compound; symmetry; functional; remark; result
tetragonal Al4Ni3Co; P4/mmm; DFT (PBEsol); -; "conventional cell volume 92.99 Å³; number of formula units Z 1; volume per atom 11.62 Å³"
orthorhombic Rh3Fe2MnZr6; Cmmm; DFT (PBEsol); doubtful: it relaxed to a cell whose proportions differ from the given one's by over 8%; "conventional cell volume 391.5 Å³; number of formula units Z 2"
tetragonal Co7Fe; P4/mmm; MACE-MPA-0 (machine-learned potential); -; conventional cell volume (8 atoms) 88.55 Å³
tetragonal RhRuCaAs2; I-4m2; vdW-DF2; doubtful: it relaxed to a cell whose proportions differ from the given one's by over 8%; "conventional cell volume 208.0 Å³; number of atoms in the cell 10; volume per atom 20.80 Å³"
tetragonal BSbO4; I41/amd; r2SCAN meta-GGA; -; conventional cell volume (24 atoms) 215.6 Å³
CuAu-type BiNa; -; DFT (PBE); -; conventional cell volume (2 atoms) 59.04 Å³
hexagonal VWS4; P-6m2; PBE+D3(BJ); -; "conventional cell volume 101.8 Å³; number of atoms in the cell 6"
orthorhombic Pd2HoSi; Pnma; r2SCAN meta-GGA; -; "conventional cell volume 276.5 Å³; number of atoms in the cell 16"
MgLa2SiO6; I4/m; SevenNet-0 (machine-learned potential); -; "conventional cell volume 227.8 Å³; number of atoms in the cell 20; volume per atom 11.39 Å³"
tetragonal PbAg4Au4; I4/mmm; HSE06 hybrid DFT; -; "conventional cell volume 336.9 Å³; number of formula units Z 2"
trigonal NpScHgO6; P312; r2SCAN meta-GGA; -; "conventional cell volume 125.0 Å³; number of formula units Z 1; volume per atom 13.89 Å³"
ZrCu2In; Fm-3m; DFT (PBEsol); -; conventional cell volume (16 atoms) 255.6 Å³
orthorhombic ZnVZr; Imma; DFT (PBE); -; "conventional cell volume 202.3 Å³; number of atoms in the cell 12"
beta-AlNi; -; DFT (PBEsol); -; conventional cell volume (2 atoms) 23.44 Å³
tetragonal Ba5Se4Te; I4/m; PET-OMat-S (machine-learned potential); -; "conventional cell volume 776.5 Å³; number of formula units Z 2"
rhombohedral In7P6Sb; R3m; DFT (PBEsol); -; conventional cell volume (hexagonal axes, Z = 3) 1117 Å³
monoclinic HfMgSi2O7; C2; MACE-MPA-0 (machine-learned potential); -; "conventional cell volume 259.8 Å³; number of formula units Z 2"
monoclinic Ga3In3AsP5; Pm; PET-MAD-S 1.6 (machine-learned potential); -; "conventional cell volume 587.0 Å³; number of atoms in the cell 24"
monoclinic ordered AlSb0.8P0.2; C2; r2SCAN+rVV10; -; "conventional cell volume 1086 Å³; number of atoms in the cell 40"
monoclinic Hg3Zn2MgSe4Te2; Cm; r2SCAN+D3(BJ); -; "conventional cell volume 671.1 Å³; number of formula units Z 2; volume per atom 27.96 Å³"
tetragonal Sr2Ge4TeO12; P4/nbm; r2SCAN meta-GGA; -; "conventional cell volume 540.4 Å³; number of formula units Z 2"
triclinic Sc2MgSe2Te2; P1; DFT (PBEsol); -; "conventional cell volume 222.4 Å³; number of atoms in the cell 7; volume per atom 31.78 Å³"
orthorhombic Al2InP2As; Imm2; HSE06 hybrid DFT; -; conventional cell volume (12 atoms) 274.8 Å³
PdPt2F9; P321; DFT (PBEsol); -; "conventional cell volume 178.0 Å³; number of formula units Z 1"
cubic Laves phase Co2Sc; -; r2SCAN meta-GGA; -; conventional cell volume (24 atoms) 326.9 Å³
tetragonal CuHf3; P4/mmm; PET-OMat-S (machine-learned potential); -; conventional cell volume (Z = 1) 78.14 Å³
MgAgAs-type SnAuSc; -; DFT (PBE); -; "conventional cell volume 275.5 Å³; number of atoms in the cell 12"
jadarite LiNaHSiB3O8; -; DFT-LDA; -; conventional cell volume (Z = 4) 565.8 Å³
trigonal ordered Cd0.5Zn0.5Se; P3m1; DFT (PBE); -; conventional cell volume (4 atoms) 105.8 Å³
4H-ZnS; -; DFT (PBE); -; conventional cell volume (Z = 4) 164.4 Å³
orthorhombic ordered Ge0.5Si0.5O2; Cmmm; DFT (PBE); -; "conventional cell volume (12 atoms) 106.4 Å³; volume per atom 8.866 Å³"
ψ-In2Au3; -; MACE-MPA-0 (machine-learned potential); -; "conventional cell volume (5 atoms) 110.5 Å³; volume per atom 22.10 Å³"